First-principles data

B2O3 (P-62c) by r2SCANh -> net spin moment 0.0 μ_B/atom
La5Rh3Se2 (Cmmm) by r2SCAN -> density ρ 7.27 g cm⁻³, E_hull (compound itself excluded from the hull) 115 meV atom⁻¹, total DOS at the Fermi energy 0.63 per eV per atom
SrRhSn3 (I4mm) by r2SCAN -> resistivity–mean free path product along the worst axis 25.8 ×10⁻¹⁶ Ω m²
interface between In(101) and ZrO2(001) (tetragonal zirconia structure) by r2SCAN+rVV10 -> interfacial distance 2.51 Å